LiPd(0001) on a Sb2TeSe2(0001) substrate was studied in r²SCAN+rVV10, where its d_min (film–substrate) equals 2.69 angstrom.
Within r²SCAN+rVV10, AuSn4(001) on a TiS2(0001) substrate is found to have a d_min (film–substrate) of 2.60 angstrom and an interface dipole of -1.65 eV.
cubic GeTe(100) on an InP(100) substrate, lattice match 2 was studied in r²SCAN+rVV10, where its d_min (film–substrate) equals 2.38 angstrom and its interface dipole equals -1.56 eV.
TaB2(0001) on a Ba3P2O8(0001) substrate was studied in r²SCAN+rVV10, where its d_min (film–substrate) equals 3.44 angstrom and its interface dipole equals 1.81 eV.
V3Ge(100) on a CdO(100) substrate was studied in r²SCAN+rVV10, where its d_min (film–substrate) equals 1.84 angstrom and its interface dipole equals 0.48 eV.
Within r²SCAN+rVV10, TlF(100) on a cubic C(110) substrate is found to have a d_min (film–substrate) of 3.26 angstrom.
Ti3Al(0001) on a Zr2N2S(0001) substrate was studied in r²SCAN+rVV10, where its d_min (film–substrate) equals 1.96 angstrom and its interface dipole equals 0.37 eV.
Within r²SCAN+rVV10, In(110) on a CaMnO3(010) substrate is found to have a d_min (film–substrate) of 2.14 angstrom and an interface dipole of -2.05 eV.
WN(10-10) on an InGaSb2(001) [zincblende (100)] substrate was studied in r²SCAN+rVV10, where its d_min (film–substrate) equals 2.51 angstrom.
Ni(100) on a CaO(100) substrate was studied in r²SCAN+rVV10, where its d_min (film–substrate) equals 2.14 angstrom and its interface dipole equals 3.12 eV.
Within r²SCAN+rVV10, Au(111) on a Sb2Te3(0001) substrate is found to have a d_min (film–substrate) of 2.78 angstrom and an interface dipole of 0.833 eV.
Within r²SCAN+rVV10, Pm-3m YbPd(110) on F-43m InAs(110) is found to have a d_min (film–substrate) of 2.54 angstrom and an interface dipole of -1.08 eV.
Within r²SCAN+rVV10, Ir3Si(001) on a hexagonal CdSe(11-20) substrate is found to have a d_min (film–substrate) of 2.51 angstrom and an interface dipole of 1.05 eV.
Within r²SCAN+rVV10, SiO2(001) (P43212) on an Ag2O3(010) substrate is found to have a d_min (film–substrate) of 1.64 angstrom.
Within r²SCAN+rVV10, Pm-3m MgAg(100) on Pnma Ca2SiO4(100) is found to have a d_min (film–substrate) of 2.11 angstrom and an interface dipole of 2.72 eV.
Within r²SCAN+rVV10, Pm-3m NdZn(100) on Fd-3m MgAl2O4(100) is found to have a d_min (film–substrate) of 2.29 angstrom.